{"compound": "Ir4La2GeP3", "space_group": "No. 115", "method": "r²SCAN", "electronic DOS at the Fermi energy [per eV per atom]": 0.52}
{"compound": "InKC2O6", "space_group": "No. 148", "method": "r²SCAN", "remark": "doubtful", "reciprocal of the direction-averaged inverse hole effective mass [m_e]": 3.565}
{"compound": "wolframite-type TaGaO4", "method": "HSE06+BSE", "remark": "doubtful: the k-points may have missed a band edge, or a crossing of bands", "ground-state direct-exciton binding energy [eV]": 0.569}
{"compound": "K8I3BrCl4", "space_group": "R-3m", "method": "r2SCAN+rVV10", "energy above the convex hull [meV per atom]": 19, "cohesive energy E_c [eV atom⁻¹]": 3.16, "theoretical density [g/cm3]": 2.69, "ΔE_f with SOC [eV atom⁻¹]": -2.002}
{"compound": "Zn3Pt2MgLa2", "space_group": "No. 8", "method": "r²SCAN", "reflectance (λ = 450 nm) [%]": 55, "reflectance (λ = 550 nm) [%]": 54, "reflectance (λ = 633 nm) [%]": 53, "reflectance (λ = 650 nm) [%]": 53}
{"compound": "SnTi4N2Se", "space_group": "No. 187", "method": "r²SCAN", "unscreened intraband plasma energy [eV]": 4.30, "lowest bare plasma energy over all polarisations [eV]": 2.69, "lowest plasmon energy [eV]": 16.04, "Q_LSP (−ε′/ε″) at 633 nm": 0.05, "solar absorptance at zero transmittance [%]": 43, "visible light transmission (VLT) through a 10 nm film [%]": 29}
{"compound": "NiLuF6", "space_group": "No. 12", "method": "r2SCAN+U", "mean Lu Bader volume [Å3]": 12.0, "mean Ni Bader volume [Å3]": 6.9, "mean F Bader volume [Å3]": 15.4}
{"compound": "Ga4MgBa", "space_group": "No. 191", "method": "r²SCAN", "interband imaginary permittivity ε″ at 0.5 eV": 44, "interband imaginary permittivity ε″ at 0.75 eV": 31, "interband imaginary permittivity ε″ at 1 eV": 27, "interband imaginary permittivity ε″ at 1.25 eV": 25, "interband imaginary permittivity ε″ at 1.5 eV": 24, "interband imaginary permittivity ε″ at 2 eV": 20}
{"compound": "OsTh4CSb2", "space_group": "No. 164", "method": "r2SCAN with the coupling to phonons", "Sommerfeld constant γ from r2SCAN [mJ/(mol K²)]": 14.00}
{"compound": "PuMgTlO6", "space_group": "No. 102", "method": "r2SCAN shifted to the HSE06 gap", "computed energy difference ΔE (absorption onset minus band gap) [eV]": 0.16, "optical absorption edge at 10 μm⁻¹ (direct transitions only) [eV]": 3.01, "α_dir(589 nm) [per μm]": 0.00, "ideal solar cell efficiency for a 0.5 μm thick absorber with direct absorption only [%]": 11.7}
{"compound": "Al2NiPt", "space_group": "No. 123", "system": "P4/mmm order with 67% unlike pairs", "method": "r²SCAN", "mean density of states in a window of roughly ±0.4 eV centred on E_F [states/eV per atom]": 0.410}
{"compound": "ScAl5N6", "space_group": "P3m1", "system": "-1.5% biaxial strain in the (0001) plane", "method": "PET-OMAD-S (machine-learned potential)", "strain energy [meV per atom]": 5.941, "average of the two in-plane principal stresses (tension taken as positive) [GPa]": -5.866}
{"compound": "HfY3Sb5", "space_group": "No. 193", "method": "r2SCAN+rVV10", "theoretical density [g/cm3]": 7.57, "formation energy with respect to competing phases [meV per atom]": 86, "cohesive energy E_c [eV atom⁻¹]": 4.76, "DOS at the Fermi level [per eV per atom]": 0.38}
{"compound": "C9H14Cl2OTi", "space_group": "P21", "method": "r2SCAN+SOC", "hole-band spin splitting [meV]": 0.00, "spin splitting Δ_CB [meV]": 0.00}
{"compound": "ScYN2", "space_group": "No. 59", "system": "-0.75% biaxial strain in the (001) plane", "method": "GGA-PBEsol", "remark": "without LO-TO splitting", "highest phonon wavenumber at q = 0 (without LO–TO splitting) [1/cm]": 579}
{"compound": "Rb3MnF7", "space_group": "P4/mbm", "method": "r2SCAN+U", "nearest-neighbour bond length d(Mn–F) [angstrom]": 1.81, "nearest-neighbour bond length d(Rb–F) [angstrom]": 2.78}
{"compound": "Nb4ZrS9Te", "space_group": "P3m1", "method": "PET-OMat-S (machine-learned potential)", "remark": "doubtful: it includes the strain energy of another functional's geometry", "E_f [eV atom⁻¹]": -1.02}
{"compound": "wurtsalt ZrZnN2", "system": "conduction electrons", "method": "HSE06+SOC", "maximum S²σ/τ at 300 K [×10¹⁰ W/(m K² s)]": 59, "maximum S²σ/τ at 600 K [×10¹⁰ W/(m K² s)]": 100, "maximum S²σ/τ at 900 K [×10¹⁰ W/(m K² s)]": 130}
{"compound": "Zn3Ga2Sn", "space_group": "C2/m", "method": "r²SCAN", "tin electric field gradient (V_zz) [×10²¹ V/m²]": -3.88, "EFG asymmetry (Sn)": 0.32}
{"compound": "ZnLa4Se3", "space_group": "No. 139", "method": "r2SCAN+rVV10", "interband imaginary permittivity ε″ at 3 eV": 3.9, "interband imaginary permittivity ε″ at 5 eV": 6.5}
{"compound": "Cu2WS4 on HfSe3", "method": "HSE06 with r2SCAN's spin-orbit shift", "computed band gap of the bottom layer [eV]": 1.053, "computed band gap of the top layer [eV]": 2.485}
{"compound": "CdPt2Cr", "space_group": "No. 123", "system": "-1.2% uniaxial strain along [110]", "method": "GGA-PBEsol", "magnetic moment [μB/atom]": 0.00}
{"compound": "SrTeO4", "space_group": "No. 60", "system": "Li on the Sr site, in the growth that favours it most", "method": "r2SCAN with HSE06 band edges", "defect formation energy E^f for a mid-gap Fermi level [eV]": 2.05}
{"compound": "ZnRhF7", "space_group": "Imma", "method": "r²SCAN", "Néel temperature T_N [K]": 3.3, "magnetic ordering temperature in the mean-field approximation [K]": 4.3, "Curie-Weiss temperature θ_CW [K]": -3.4, "bandwidth of spin-wave excitations [meV]": 1.2, "fastest spin-wave speed [km/s]": 0.57}
{"compound": "Ti2SiN", "space_group": "No. 160", "method": "r²SCAN", "E_f [eV atom⁻¹]": -1.29}
{"compound": "La12Ni5In", "space_group": "Immm", "method": "r²SCAN", "average volume per atom [Å³ per atom]": 29.0}
{"compound": "Cd2PbSe3", "space_group": "No. 15", "system": "(010) face, 18.5 Å film", "method": "HSE12", "computed E_gap [eV]": 1.21}
{"compound": "RhCoTa", "space_group": "No. 12", "system": "-1.5% biaxial strain in the (001) plane, other dimensions held", "method": "PET-OMat-S (machine-learned potential)", "lowest optical-branch frequency at the BZ center (negative for an imaginary mode) [1/cm]": 107.8}
{"compound": "tetragonal Pb2ZrTiO6(100) [perovskite (110)]/rhombohedral NaTmS2(10-14) junction, lattice match 2", "method": "r2SCAN+rVV10", "interfacial work of separation [J/m^2]": 1.05, "shortest nearest-neighbor distance across the interface [angstrom]": 2.10, "interfacial dipole [eV]": -0.443}
{"compound": "Al6GaSc", "space_group": "No. 65", "method": "r²SCAN", "hyperbolic spectral bandwidth Δ(ħω) [eV]": 0.00, "average imaginary part of the interband relative permittivity (800–2500 nm)": 66}
{"compound": "CaSr2Ba3O6", "space_group": "No. 12", "method": "r²SCAN", "5p orbital population per Ba atom (occupied states)": 5.9, "DOS-weighted average of E − E_VBM over occupied Ba 5p states [eV]": -10.75, "2p orbital population per O atom (occupied states)": 5.4, "DOS-weighted average of E − E_VBM over occupied O 2p states [eV]": -0.74}
{"compound": "chalcopyrite CuAlTe2(110)/trigonal SiO2(10-11) junction, lattice match 2", "method": "r2SCAN+rVV10", "shortest nearest-neighbor distance across the interface [angstrom]": 1.72}